## hexagonal SnGe [P6<sub>3</sub>mc], +0.5% uniaxial deformation along [0001]
GFN1-xTB (tight binding) results
total energy per atom referenced to zero strain: 0.225 meV per atom
longitudinal stress in uniaxial tension (+) or compression (−): 0.439 GPa

## tetragonal YNbO<sub>4</sub> [I4<sub>1</sub>/a], under biaxial strain of +2% in the (001) plane, other dimensions fixed
PET-MAD-S 1.6 (machine-learned potential) results
total energy per atom referenced to zero strain: 10.62 meV per atom
average in-plane stress (tensile positive): 6.524 GPa

## Li3AgCl4 [R3m], -1% biaxial strain in the (0001) plane
BLYP results
total energy per atom referenced to zero strain: 0.487 meV per atom
average in-plane stress (tensile positive): -0.328 GPa

## monoclinic TiCo<sub>5</sub> [Cm], (010) in-plane biaxial strain of -0.75%
EAM (force field) results
total energy per atom referenced to zero strain: 0.628 meV per atom
average in-plane stress (tensile positive): -1.047 GPa

## trigonal InGaN<sub>2</sub> [P3m1], -2% uniaxial deformation along [0001]
PBEsol results
total energy per atom referenced to zero strain: 4.532 meV per atom
longitudinal stress in uniaxial tension (+) or compression (−): -5.075 GPa

## rhombohedral HgZn<sub>3</sub>S<sub>3</sub>Te [R3m], -0.8% uniaxial deformation along [1-100]
PET-MAD-S 1.6+D3(BJ) (machine-learned potential) results
total energy per atom referenced to zero strain: 0.322 meV per atom
longitudinal stress in uniaxial tension (+) or compression (−): -0.520 GPa

## trigonal Ba<sub>3</sub>Nb<sub>2</sub>SnO<sub>9</sub> [P-3m1], under biaxial strain of +2% in the (10-10) plane, other dimensions fixed
SevenNet-0 (machine-learned potential) results
remark: doubtful: this method may have relaxed the cell to another structure than the given one
total energy per atom referenced to zero strain: -5.922 meV per atom
average in-plane stress (tensile positive): -2.389 GPa

## tetragonal PbS<sub>2</sub> [I4/mcm], +2.4% uniaxial deformation along [100]
PET-OMAD-S (machine-learned potential) results
total energy per atom referenced to zero strain: 1.803 meV per atom
longitudinal stress in uniaxial tension (+) or compression (−): 1.059 GPa

## tetragonal Ag<sub>2</sub>GaBO<sub>4</sub> [I-4], (001) in-plane biaxial strain of -0.75%
MACE-MPA-0+D3(BJ) (machine-learned potential) results
total energy per atom referenced to zero strain: 0.502 meV per atom
average in-plane stress (tensile positive): -0.957 GPa

## La2Pd2O5 [P42/m], +1.5% shear strain between [001] and [110]
r2SCAN results
total energy per atom referenced to zero strain: 0.482 meV per atom
shear stress: 0.732 GPa

## trigonal HfSnS<sub>4</sub> [P3m1], (0001) in-plane biaxial strain of -0.75%
rev-vdW-DF2 results
total energy per atom referenced to zero strain: 1.302 meV per atom
average in-plane stress (tensile positive): -1.183 GPa

## orthorhombic TiPdGe [Pnma], -0.5% uniaxial deformation along [001]
r2SCAN results
total energy per atom referenced to zero strain: 0.272 meV per atom
longitudinal stress in uniaxial tension (+) or compression (−): -1.111 GPa

## α-AgAlO<sub>2</sub>, (0001) in-plane biaxial strain of +0.8%
OFR2 results
total energy per atom referenced to zero strain: 1.472 meV per atom
average in-plane stress (tensile positive): 2.861 GPa

## trigonal MgZnO<sub>2</sub> [P-3m1], +0.5% uniaxial deformation along [0001]
PET-OMat-S (machine-learned potential) results
total energy per atom referenced to zero strain: 0.196 meV per atom
longitudinal stress in uniaxial tension (+) or compression (−): 1.291 GPa

## cubic SiTe<sub>2</sub> [Pa-3], +0.8% uniaxial deformation along [111]
PET-OMAD-S (machine-learned potential) results
total energy per atom referenced to zero strain: 0.103 meV per atom
longitudinal stress in uniaxial tension (+) or compression (−): 0.159 GPa

## Cu5Ge [C2/m], -3.6% biaxial strain in the (100) plane, other dimensions held
MACE-MPA-0 (machine-learned potential) results
total energy per atom referenced to zero strain: 32.62 meV per atom
average in-plane stress (tensile positive): -13.03 GPa